Simulation summary

1. SnLaI (No. 164): r²SCAN+rVV10 cell volume (Z = 2) 222.6 Å³
2. Mn₇Nb₄Zr₂ (No. 166): DFT (PBEsol) cell volume (hexagonal axes, Z = 3) 551.1 Å³
3. IrRhSrAs₂ (No. 119): DFT (r2SCAN) cell volume (Z = 2) 200.6 Å³
4. Ti₄ZrHfN₆ (No. 6): MACE-MPA-0 (machine-learned potential) cell volume (Z = 1) 125.6 Å³, volume per atom 10.46 Å³